Simulation summary

As1 Ba1 Be1 H1 (P3m1, no. 156) | GGA-PBEsol | cell volume 71.38 Å³ | number of atoms in the cell 4
Ag1 Ti2 (I4/mmm, no. 139) | AM05 | cell volume 99.97 Å³ | number of atoms in the cell 6 | volume per atom 16.66 Å³
cubic Laves phase TaCr₂ | PET-OMAD-S (machine-learned potential) | cell volume 322.3 Å³ | number of atoms in the cell 24
YSc3InN5 (Imm2) | MACE-MPA-0 (machine-learned potential) | cell volume (20 atoms) 249.5 Å³
Cu2In5 (I4/mmm) | PET-OMat-S (machine-learned potential) | cell volume (Z = 2) 304.9 Å³
C1 Ta2 Zn1 (P6₃/mmc, no. 194) | r²SCAN | cell volume (Z = 2) 113.8 Å³ | volume per atom 14.23 Å³
Ga2 N6 Sc1 Y3 (P3m1, no. 156) | GGA-PBEsol | cell volume (Z = 1) 180.0 Å³
Ga1 Ni4 Yb1 (Cmmm, no. 65) | r²SCAN | cell volume (Z = 2) 163.9 Å³
D022 VPd3 (I4/mmm) | r²SCAN | cell volume (8 atoms) 116.1 Å³ | volume per atom 14.51 Å³
Na6OTe2 (P-3m1) | GGA-PBEsol | cell volume 207.9 Å³ | number of formula units Z 1
Hf1 Mo1 Si1 (P6̄2m, no. 189) | r²SCAN | cell volume (9 atoms) 147.6 Å³ | volume per atom 16.40 Å³
Pt1 S1 Se1 (P3m1, no. 156) | rev-vdW-DF2 | cell volume 57.62 Å³ | number of formula units Z 1